CaNiSi (Pnma) / r²SCAN / cell volume: 203.3 Å³ / number of formula units Z: 4
Hg3S2Se (I-4m2) / LDA / cell volume (12 atoms): 310.4 Å³
BaSrPt2 (P-6m2) / r²SCAN / cell volume: 116.2 Å³ / number of formula units Z: 1 / volume per atom: 29.05 Å³
ReGe2 (I4/mmm) / GGA-PBE / cell volume: 92.14 Å³ / number of formula units Z: 2 / volume per atom: 15.36 Å³